DFT results

Hf2Cr3Fe in C2/m / DFT-r2SCAN / d ln M/d ln V: 4.01 / bulk modulus −V(∂P/∂V): 100 GPa
Cu2O3 in Cmmm / DFT-r2SCAN / d ln M/d ln V: -0.88 / bulk modulus −V(∂P/∂V): 161 GPa
ErMn2Ge2 in I4/mmm / DFT-r2SCAN (remark: 4f moments left out) / d ln M/d ln V: 0.74 / bulk modulus −V(∂P/∂V): 86.9 GPa
Co3Ni4Pt2 in C2/m / DFT-r2SCAN / d ln M/d ln V: 0.51 / bulk modulus −V(∂P/∂V): 219 GPa
Sr6TiIr2O12 in C2/m / DFT-r2SCAN / d ln M/d ln V: 0.12
FeGe2 in P4/mmm / DFT-r2SCAN / d ln M/d ln V: 1.72 / bulk modulus −V(∂P/∂V): 88.1 GPa
Fe3Pt in R-3m / DFT-r2SCAN / d ln M/d ln V: 0.36 / bulk modulus −V(∂P/∂V): 200 GPa
VPd4Al in P4/mmm / DFT-r2SCAN / d ln M/d ln V: 1.56 / bulk modulus −V(∂P/∂V): 168 GPa
W3CrB4 in Imm2 / DFT-r2SCAN / d ln M/d ln V: 2.79 / bulk modulus −V(∂P/∂V): 325 GPa
Sr12Fe8O27 in P-1 / r²SCAN+U / d ln M/d ln V: 0.11 / bulk modulus −V(∂P/∂V): 133 GPa
Ag2CuNiO4 in P2/m / r²SCAN+U / d ln M/d ln V: 0.64 / bulk modulus −V(∂P/∂V): 145 GPa
MnCoAl5 in P4/mmm / DFT-r2SCAN / d ln M/d ln V: 0.70 / bulk modulus −V(∂P/∂V): 110 GPa
AgNiCoF6 in C2/c / r²SCAN+U / d ln M/d ln V: 0.06 / bulk modulus −V(∂P/∂V): 46.3 GPa
Fe3Rh2Ir3 in Pmmm / DFT-r2SCAN / d ln M/d ln V: 0.77 / bulk modulus −V(∂P/∂V): 254 GPa
AgMnV2O7 in C2 / r²SCAN+U / d ln M/d ln V: 0.22 / bulk modulus −V(∂P/∂V): 76.0 GPa
CrMnSi2 in P21 / DFT-r2SCAN / d ln M/d ln V: 0.84 / bulk modulus −V(∂P/∂V): 197 GPa